At the r²SCAN+rVV10 level, hexagonal BN(0001) on Mo(111) (remark: this method missed its lab check) shows a bulk static dielectric constant of the film material along the film normal of 3.34 and a bulk ε_∞ of the film material along the surface normal of 2.77.

According to r²SCAN+rVV10, monoclinic Al2O3(100) on Fe(100) (remark: this method missed its lab check) has a bulk static dielectric constant of the film material along the film normal of 8.03 and a bulk ε_∞ of the film material along the surface normal of 3.01.